Formula & Symmetry & Case & Method & Remark & Result \\
\hline
Zn$_3$MgSe$_4$ & P$\bar{4}$3m & - & r²SCAN+SOC & - & Δ$_{SO}$ 0.37 eV; valence-band spin-splitting energy 0.00 meV; spin splitting Δ$_{CB}$ 0.00 meV \\
WC-type tantalum nitride & - & for T = 600 K & r2SCAN & - & median heat-carrier MFP 330 nm; median phonon group velocity (heat-carrying modes) 2.9 km s⁻¹; thermal-conductivity-weighted median phonon lifetime 76 ps \\
V5WCr6 & Cmmm & - & r2SCAN & - & electronic density of states N(E$_F$) with SO coupling 0.83 per eV per atom; SOC-corrected cohesive energy 4.27 eV atom⁻¹ \\
Nb$_4$Sr$_3$O$_{12}$ & Im$\bar{3}$ & W atom occupying a Nb lattice site, site fraction 1/8 & HSE06 & - & electronic DOS in a window of about ±0.4 eV centered on the Fermi energy 0.171 states/eV per atom \\
Zn$_3$SeS$_2$ & Cc & - & SevenNet-0+D3(BJ) (machine-learned potential) & - & heat of formation -0.80 eV atom⁻¹ \\
GaCsSe$_2$ & C2/c & pressurized to 1 GPa & HSE06 & - & calculated minimum direct band gap 3.700 eV \\
Li2ScInCl6 & R-3 & - & r²SCAN+rVV10 & - & in-plane (ab) hole effective mass 1.8 m_e; m*$_h$,∥c 0.65 m_e \\
CoZn$_2$TeO$_6$ & C2/c & - & r²SCAN+U & - & rms displacement of Zn along the a axis at 298 K 0.081 angstrom; Zn rms displacement from equilibrium along b, ⟨u_b²⟩^(1/2), at 298 K 0.081 angstrom; root mean square atomic displacement (Zn, ∥ c, 298 K) 0.079 angstrom; rms displacement of Co along the a axis at 298 K 0.095 angstrom; Co rms displacement from equilibrium along b, ⟨u_b²⟩^(1/2), at 298 K 0.067 angstrom; root mean square atomic displacement (Co, ∥ c, 298 K) 0.064 angstrom \\
SnIr$_4$SrP$_2$ & P4/mmm & - & r2SCAN & - & N(E$_F$) 0.32 per eV per atom \\
InPtCa$_2$N & P4/mmm & - & PBEsol & - & electronic DOS in a window of about ±0.2 eV centered on the Fermi energy 0.668 states/eV per atom \\
Mn$_2$Sr$_2$BaSi$_4$O$_{14}$ & C2 & - & r²SCAN+U & - & elastic constant C$_{46}$ 4.4 GPa \\
Ta$_2$YCs$_3$O$_8$ & P$\bar{3}$m1 & - & HSE06 & - & calculated E$_{gap}$ 6.03 eV \\
MoTi$_3$C$_4$ & R$\bar{3}$m & (01$\bar{1}$2) face, terminated by a half layer of C, with a half layer of Ti, a half layer of C and TiMo beneath & r2SCAN & - & electron work function 4.83 eV \\
C$_{18}$H$_{14}$CuN$_8$ & P$\bar{1}$ & - & HSE06 & - & calculated min. direct gap 4.02 eV \\
PtLaPO & P4/nmm & - & HSE06 & - & calculated E$_{gap}$ with SO coupling 0.00 eV \\
Al$_2$CS & P$\bar{4}$m2 & - & r²SCAN+SOC & The undoped crystal's own electrons and holes change the coefficient by 10 μV/K or more up to 10¹⁸ per cm³ at 900 K, and the second set's often at heavier doping and lower temperature too. Those values hang on the gap, and on giving electrons and holes the same relaxation time. r2SCAN usually makes a gap too narrow. HSE06 gives these bands a gap of 1.18 eV & intrinsic Seebeck coefficient at 600 K with DOS scattering -678 uV/K; intrinsic Seebeck coefficient at 900 K with DOS scattering -478 uV/K \\
lithium niobate-type magnesium titanate & - & O monovacancy & r²SCAN with HSE06 band edges & further charges may be stable & PL band width W(300 K) for hole capture by the +1 state 0.64 eV \\
Ba$_2$InNbO$_6$ (barium indium niobate) & Fm$\bar{3}$m & H interstitial defect, in the growth regime where the defect forms most readily & r²SCAN with HSE06 band edges & - & E$_f$(q = +1, E$_F$ = E$_{VBM}$) -1.47 eV; E$_f$(q = -1, E$_F$ = E$_{VBM}$) 6.50 eV \\
Pd5CuZn3 & P-31m & - & r2SCAN & - & shear modulus 35 GPa; Young modulus 99 GPa \\
InOBr (indium oxybromide) & Pmmn & holes & r²SCAN+SOC & - & S at carrier concentration 1e+18 cm⁻³ and T = 900 K 811 uV/K; S at carrier concentration 1e+19 cm⁻³ and T = 900 K 613 uV/K; S at carrier concentration 1e+20 cm⁻³ and T = 900 K 415 uV/K; S at carrier concentration 1e+21 cm⁻³ and T = 900 K 223 uV/K \\
C$_{20}$H$_8$F$_{10}$O$_4$ & P$\bar{1}$ & - & r²SCAN+rVV10 shifted to the HSE06 gap & - & photon energy hν at the 1 per micron onset of direct absorption 3.44 eV; calculated optical absorption onset relative to E$_g$ 0.19 eV; photon energy hν at the 10 per micron onset of direct absorption 3.44 eV; direct-transition absorption coefficient α(589 nm) 0.00 per μm; η$_{max}$ of an ideal 0.5 μm thick solar cell (direct transitions only) 1.4 % \\
MoDyO$_4$Cl & C2/m & - & r2SCAN & - & average on-site harmonic force constant for dysprosium 188 N/m; average on-site harmonic force constant for molybdenum 972 N/m; average on-site harmonic force constant for oxygen 263 N/m; average on-site harmonic force constant for chlorine 70 N/m \\
MgTiNiCu & F-43m & - & r2SCAN & - & Ti 3d PDOS per atom integrated over occupied states 3.1; occupied Ti 3d band center relative to the Fermi level -1.90 eV; Ni 3d PDOS per atom integrated over occupied states 8.9; occupied Ni 3d band center relative to the Fermi level -2.01 eV; Cu 3d PDOS per atom integrated over occupied states 9.7; occupied Cu 3d band center relative to the Fermi level -3.53 eV \\
Cr$_2$V & Cmcm & - & r2SCAN & - & V 3d PDOS per atom integrated over occupied states 3.9; occupied V 3d band center relative to the Fermi level -1.56 eV; Cr 3d PDOS per atom integrated over occupied states 5.1; occupied Cr 3d band center relative to the Fermi level -1.82 eV \\
B$_2$BaMgO$_5$ & C2, #5 & -0.5% biaxial strain in the (100) plane & r2SCAN & - & lowest zone-centre optic mode frequency (negative when imaginary) 116.0 cm-1 \\
C$_{17}$H$_{19}$IN$_2$O & P$\bar{1}$ & - & r²SCAN+rVV10 shifted to the HSE06 gap & - & long-wavelength refractive index 1.89; electronic contribution to the dielectric constant 3.58; real part of the complex refractive index at 589 nm 2.02; birefringence Δn at long wavelengths 0.475; 589 nm birefringence 0.676; Abbe number (ν$_d$) 6.6 \\
artroeite (PbAlO$_2$H$_2$F$_3$) & - & - & r²SCAN+rVV10 shifted to the HSE06 gap & - & photon energy hν at the 1 per micron onset of direct absorption 6.33 eV; calculated optical absorption onset relative to E$_g$ 0.41 eV; photon energy hν at the 10 per micron onset of direct absorption 6.54 eV; direct-transition absorption coefficient α(589 nm) 0.00 per μm; η$_{max}$ of an ideal 0.5 μm thick solar cell (direct transitions only) 0.0 % \\
TaTi$_2$Sc & P4/mmm & - & r2SCAN & - & absolute local spin moment on Sc including SOC 0.32 Bohr magnetons; total spin magnetic moment with spin-orbit coupling 1.04 μB per formula unit \\
C$_7$H$_7$Cl$_2$NO$_2$S & P$\bar{1}$ & - & r²SCAN+rVV10 & - & shortest H–N distance 1.02 angstrom; shortest C–H distance 1.08 angstrom; first-neighbor distance r(C–C) 1.38 angstrom; shortest O–S distance 1.43 angstrom; shortest C–Cl distance 1.73 angstrom \\
InNi$_2$La & Pmma & - & r2SCAN & - & pressure coefficient dω/dp of the highest optical phonon 4.4 cm-1/GPa; Grüneisen constant of the highest-frequency vibration 1.54; smallest Gruneisen parameter of phonon modes at 50 cm-1 and above 0.7; bulk modulus of elasticity 81 GPa \\
Mg3Au2Ga4 & C2/m & - & r2SCAN & - & Bader partial charge averaged over Mg sites 1.61 e; Bader partial charge averaged over Au sites -1.74 e; Bader partial charge averaged over Ga sites -0.34 e \\
AgAuMg$_2$Ba & Fmm2 & - & r²SCAN+SOC & - & electronic DOS in a window of about ±0.4 eV centered on the Fermi energy 0.500 states/eV per atom \\